Crystal  Symmetry  System  Functional  Remark  Result
AgMgGaF6  P-31c  substitutional Si on the Ga site, in the growth that favours it most  r²SCAN with HSE06 band edges  -  energy of formation for net charge 0 with the electron chemical potential at the VBM 3.74 eV; energy of formation for net charge -1 with the electron chemical potential at the VBM 8.36 eV
cubic YZn(110) on top of monoclinic TiO(201)  -  -  r²SCAN+rVV10  -  work per unit area to separate the interface into two free surfaces 2.43 J m⁻²; d_min (film–substrate) 2.32 Å; contact potential difference V_CPD 0.82 eV
MoCr2Pt9  P4/mmm  -  r²SCAN  -  Mo-projected spin moment magnitude from a calculation with spin-orbit coupling 0.76 μB; Cr-projected spin moment magnitude from a calculation with spin-orbit coupling 3.23 μB; spin contribution to the total magnetic moment with SOC 7.46 μB per formula unit
Bi2Se3  P-3m1  at 300 K  r²SCAN+rVV10  -  median group velocity of heat-carrying phonons along the direction of lowest thermal conductivity 1.1 km/s; τ_median of heat carriers along the axis of smallest κ 94 ps
Fr2NbOF5  I4mm  -1.5% uniaxial strain along [100]  HSE06  -  calculated direct gap Eg,dir 6.287 eV
Cm2(CN2)NCl  Cmmm  -  r²SCAN  -  splitting between the top valence band and the next same-spin band 0.35 eV
ordered Mg0.25Zn0.75S (100) surface  P-43m  -  the study of adsorption in HSE06 (starting from r²SCAN's structures)  -  HSE06 ΔE_ads(H) 1.38 eV
Sr3LaV4O12  I4/m  -  r²SCAN+U  -  elastic stiffness constant C16 3.6 GPa
Sr2MgPbS4  P2/m  -  PBEsol  -  harmonic mean of the directional hole effective masses 0.565 m0; shear modulus (VRH average) 32.74 GPa; Hill-averaged Young's modulus 82.90 GPa; Hill-averaged Poisson ratio 0.266; polycrystalline longitudinal sound velocity 4.734 km/s
Ni9GaAl2  P4/mmm  -  r²SCAN  -  plasma energy 4.03 eV; r.m.s. Fermi speed 3.73 ×10⁵ m/s; product of resistivity and mean free path 12.7 ×10⁻¹⁶ Ω m²; smallest intraband plasma frequency 3.81 eV; ħω_p (max) 4.14 eV; resistivity × MFP along the best axis 12.1 ×10⁻¹⁶ Ω m²
La3Ga5ZrO14  P321  holes  r²SCAN + SOC  -  absolute Seebeck coefficient S(T = 600 K) at doping level N = 1e+18 cm⁻³ 798 μV/K; absolute Seebeck coefficient S(T = 600 K) at doping level N = 1e+19 cm⁻³ 600 μV/K; absolute Seebeck coefficient S(T = 600 K) at doping level N = 1e+20 cm⁻³ 402 μV/K; absolute Seebeck coefficient S(T = 600 K) at doping level N = 1e+21 cm⁻³ 203 μV/K
wurtzite GaN  P6_3mc  -  r²SCAN  signs depend on the cell's orientation  linear EO (Pockels) coefficient r33 0.56 pm/V; linear EO (Pockels) coefficient r13 -0.31 pm/V; linear EO (Pockels) coefficient r51 -0.04 pm/V